Task: estimate the r²SCAN+U+rVV10 result for K2CaMnI6 (space group No. 148).
Answer: energy separation to the next valence band of the same spin 0.00 eV

Task: estimate the r²SCAN+rVV10 result for Fr4KP4 (space group No. 8).
Answer: energy separation to the next valence band of the same spin 0.56 eV

Task: estimate the r²SCAN result for Sr4GdBiO8 (space group No. 10).
Answer: energy separation to the next valence band of the same spin 0.02 eV

Task: estimate the r²SCAN+U+rVV10 result for CoCl2·6H2O (space group No. 12).
Answer: energy separation to the next valence band of the same spin 0.00 eV

Q: What does r²SCAN+rVV10 give for KGdTe4 (space group No. 125)?
A: The energy separation to the next valence band of the same spin is 0.62 eV.

Task: estimate the r²SCAN+U result for Ca3MnO4 (space group No. 47).
Answer: energy separation to the next valence band of the same spin 0.24 eV

Q: What does r²SCAN+U give for RaMnOsO6 (space group No. 5)?
A: The energy separation to the next valence band of the same spin is 0.37 eV.

Task: estimate the r²SCAN+U result for Li2MnWO6 (space group No. 146).
Answer: energy separation to the next valence band of the same spin 0.05 eV

Task: estimate the r²SCAN+U result for Na2NiZr(P2O7)2 (space group No. 1).
Answer: energy separation to the next valence band of the same spin 0.06 eV

Task: estimate the r²SCAN result for Bi6TcO12 (space group No. 2).
Answer: energy separation to the next valence band of the same spin 0.66 eV

Task: estimate the r²SCAN result for TcOF2 (space group Pnna).
Answer: energy separation to the next valence band of the same spin 0.00 eV

Q: What does r²SCAN+U+rVV10 give for K3CoBr5 (space group I4/mcm)?
A: The energy separation to the next valence band of the same spin is 0.05 eV.